Computed values

[DFT-r2SCAN] Zr10Ga6C (P-31m): maximum phonon energy = 61 meV